Computed values

| compound | symmetry | theory | n(Sc 3d) per atom summed over filled states | scandium 3d band centre (filled states only, Fermi level at zero) [eV] | n(Mn 3d) per atom summed over filled states | manganese 3d band centre (filled states only, Fermi level at zero) [eV] | n(Si 3p) per atom summed over filled states | silicon 3p band centre (filled states only, Fermi level at zero) [eV] |
|---|---|---|---|---|---|---|---|---|
| hexagonal ScMn6Si6 | P6/mmm | r2SCAN meta-GGA | 2.0 | -2.34 | 5.9 | -2.04 | 3.0 | -3.70 |